First-principles data

When La2Pt8NiPd [P-6m2] is calculated with HSE, the unit cell volume is 217.0 Å³, the number of formula units Z is 1 and the volume per atom is 18.08 Å³.
We ran r²SCAN on Sr32RhSn16 [Im-3m] and found that its unit cell volume is 4085 Å³ and its number of atoms in the cell is 98.
When Mg5Fe2Ge5 [Cmcm] is calculated with GGA-PBE, the unit cell volume is 871.7 Å³, the number of atoms in the cell is 48 and the volume per atom is 18.16 Å³.
When NaPb2IO6 [Fm-3m] is calculated with HSE, the unit cell volume (40 atoms) is 546.0 Å³.
We ran HSE on BaInN [P4/nmm] and found that its unit cell volume (6 atoms) is 143.5 Å³.
When PbMgSeTe [P2/m] is calculated with PET-MAD-S 1.6 (machine-learned potential), the unit cell volume (Z = 2) is 222.9 Å³.
We ran r²SCAN on Ge2Si [P-3m1] and found that its unit cell volume is 131.1 Å³ and its number of formula units Z is 2.
We ran RPBE on hcp Li and found that its unit cell volume (2 atoms) is 41.11 Å³.
When Ba3Sr5S8 [Amm2] is calculated with HSE, the unit cell volume is 941.1 Å³ and the number of formula units Z is 2.
We ran r2SCAN+U on Tl3MoF6 [C2/m] and found that its unit cell volume (Z = 2) is 383.0 Å³ and its volume per atom is 19.15 Å³.
We ran vdW-DF3-opt1 on HfZr3Zn2Al6 [R3m] and found that its unit cell volume (hexagonal axes) is 607.6 Å³ and its number of formula units Z is 3.
We ran mBEEF on MgPb2S2Se [Immm] and found that its unit cell volume is 294.2 Å³ and its number of atoms in the cell is 12.
We ran GGA-PBEsol on L12 Ni3Ge [Pm-3m] and found that its unit cell volume (4 atoms) is 43.83 Å³ and its volume per atom is 10.96 Å³.
We ran GGA-PBE on CaZn2Sb2 [P-3m1] and found that its unit cell volume is 130.8 Å³ and its number of atoms in the cell is 5.
When ordered ZrI0.5Br2.5 [Amm2] is calculated with r2SCAN+rVV10, the unit cell volume (16 atoms) is 517.6 Å³.
We ran optB86b-vdW on zircon-type YbPO4 and found that its unit cell volume (Z = 4) is 283.4 Å³ and its volume per atom is 11.81 Å³.
When BaPbCdO2Br2 [Cm] is calculated with SevenNet-l3i5 (machine-learned potential), the unit cell volume is 365.4 Å³ and the number of atoms in the cell is 14.
When TlPbMnCl6 [P1] is calculated with r2SCAN+U+rVV10, the unit cell volume is 228.2 Å³ and the number of atoms in the cell is 9.
We ran HSE on Pd5Zn [Cmmm] and found that its unit cell volume (12 atoms) is 176.6 Å³ and its volume per atom is 14.72 Å³.
We ran GGA-PBEsol on IrIn2 [Fm-3m] and found that its unit cell volume (12 atoms) is 251.1 Å³.
We ran GGA-PBE on YGa3N4 [Cmmm] and found that its unit cell volume is 178.0 Å³ and its number of atoms in the cell is 16.
We ran vdW-DF-cx on ScPdAs [F-43m] and found that its unit cell volume (Z = 4) is 226.3 Å³.
When rock-salt InN [Fm-3m] is calculated with r2SCAN+SOC, the unit cell volume (Z = 4) is 100.8 Å³.
When Au3Al [P4/mmm] is calculated with r²SCAN, the unit cell volume is 67.25 Å³, the number of atoms in the cell is 4 and the volume per atom is 16.81 Å³.
We ran PET-MAD-S 1.6 (machine-learned potential) on Ra2Na3AgSi2S8 [P2] and found that its unit cell volume is 403.9 Å³ and its number of formula units Z is 1.
We ran PET-OMAD-S (machine-learned potential) on Pb3CdTe4 [R-3m] and found that its unit cell volume (hexagonal axes) is 760.8 Å³ and its number of formula units Z is 3.
When Tl2Se3 [C2/c] is calculated with r²SCAN, the unit cell volume is 576.6 Å³, the number of atoms in the cell is 20 and the volume per atom is 28.83 Å³.
When MnAu2In [Pmmm] is calculated with GGA-PBEsol, the unit cell volume is 69.33 Å³ and the number of formula units Z is 1.
We ran MACE-MPA-0 (machine-learned potential) on K2ScRuO6 [Amm2] and found that its unit cell volume (20 atoms) is 327.1 Å³.
When SnGe3 [R3m] is calculated with SevenNet-l3i5 (machine-learned potential), the unit cell volume (hexagonal axes) is 316.0 Å³ and the number of formula units Z is 3.
When Hf3Si3N8 [R3] is calculated with GGA-PBEsol, the unit cell volume (hexagonal axes) is 485.3 Å³ and the number of formula units Z is 3.
When ordered Mg0.875Zn0.125S0.75Se0.125Te0.125 [Cm] is calculated with SevenNet-l3i5+D3(BJ) (machine-learned potential), the unit cell volume is 750.8 Å³ and the number of atoms in the cell is 32.